C15 NbCo2 [Fd-3m, no. 227] by rev-vdW-DF2 → unit cell volume 299.3 Å³, number of atoms in the cell 24
orthorhombic Sr2CdSbP [Cmc2_1, no. 36] by r2SCAN → unit cell volume 609.4 Å³, number of formula units Z 4
tetragonal PtCu6 [I4/mmm, no. 139] by PET-OMat-S (machine-learned potential) → unit-cell volume (Z = 2) 173.9 Å³, volume per atom 12.42 Å³
cubic AlN [Fm-3m, no. 225] by PET-OMAD-S (machine-learned potential) → unit-cell volume (Z = 4) 66.28 Å³, volume per atom 8.285 Å³
CuCr2WO8 [Cmmm] by r2SCAN+U → unit cell volume (24 atoms) 245.5 Å³
β-SnF2 [P212121] by PBE → volume of the conventional unit cell (Z = 4) 232.3 Å³, volume per atom 19.36 Å³
ZnAl2O4 spinel [Fd-3m] by r2SCANh → cell volume (56 atoms) 523.6 Å³, volume per atom 9.350 Å³
LaAl3Te6 [P-1] by r2SCAN+rVV10 → volume of the conventional unit cell 2651 Å³, number of formula units Z 8